Calculations on tetragonal Cr2Pd9Pt [P4/mmm] with r²SCAN yield an EFG tensor eigenvalue V_zz for Cr of 0.44 ×10²¹ V/m², a η_Q(Cr) of 0.00, a modulus of the chromium nuclear quadrupole coupling e²Qq/h of 1.60 MHz and a highest ν_NQR(Cr) of 0.798 MHz. Calculations on tetragonal YZn3Ga [I4mm] with r²SCAN yield a volume per atom of 17.8 A^3/atom. With HSE, we obtain for rhombohedral Au2CuIn2Sn [R3m] a formation energy from the elements of -0.14 eV per atom. With revTPSS, we obtain for hexagonal Ti2PtAl3 [P63/mmc] (remark: doubtful) a formation energy from the elements of -0.67 eV per atom. With r²SCAN, we obtain for tetragonal Sc2CoRu5B2 [P4/mbm] a modulus of the cobalt nuclear quadrupole coupling e²Qq/h of 8.48 MHz, a highest ν_NQR(Co) of 1.82 MHz, an EFG tensor eigenvalue V_zz for B of 0.16 ×10²¹ V/m², a η_Q(B) of 0.38, a modulus of the boron nuclear quadrupole coupling e²Qq/h of 0.153 MHz and a highest ν_NQR(B) of 0.078 MHz. Calculations on tetragonal BaPd2P2 [P4/mmm] with r²SCAN yield a mean interband ε″ (800–2500 nm) of 12. Calculations on Sr replacing Bi (SrBi) in tetragonal La2BiO2 [I4/mmm] (1 out of 5) with r²SCAN yield a cell length a of 4.164 Å, a c of 13.99 Å, a mean distance between the dopant and its 20 nearest neighbours of 3.857 Å and a per-atom volume change ΔV/V_0 of 2.530 %. With PET-OMat-S (machine-learned potential), we obtain for orthorhombic Hf4Ni3Co [Pmmm] a volume per atom of 15.9 A^3/atom. Calculations on Ta7Mo [P4/mmm] with PET-OMat-S (machine-learned potential) (remark: without LO-TO splitting) yield a highest-frequency Γ mode without LO–TO splitting of 182 1/cm. With r2SCAN+rVV10, we obtain for the Ag (111)–TaN-ended ε-Fe2N-structured Ta2N (−12−11) interface a work of separation of 2.51 J/m², a work of adhesion (limited to the metal's work of cohesion) of 2.48 J/m², a Young's contact angle of 0 degrees and a film–substrate separation of 2.36 Å. Calculations on an O monovacancy (VO) in monoclinic Ca2HfZrO6 [P21/c] (site 4e, (x, y, z) = (0.35, 0.04, 0.25), μ limit with the lowest defect E_form) with r2SCAN with HSE06 band edges (remark: further charges may be stable) yield a defect formation energy at the valence band maximum (q = +2) of -6.62 eV, a defect formation energy at the valence band maximum (q = +1) of -3.05 eV and a defect formation energy at the valence band maximum (q = 0) of 1.48 eV. Calculations on trigonal SrAlRuO6 [P312] (for T = 600 K) with r²SCAN yield a 50% quantile of the κ_L-weighted phonon frequency distribution for a 100 nm grain size of 65 1/cm and a 90% quantile of the κ_L-weighted phonon frequency distribution for a 100 nm grain size of 294 1/cm.